First-principles data

| Crystal | Space group | Method | Conventional cell volume (8 atoms) [Å³] |
|---|---|---|---|
| ErScNb<sub>2</sub>Ru<sub>4</sub> | No. 123 | r2SCAN meta-GGA | 131.6 |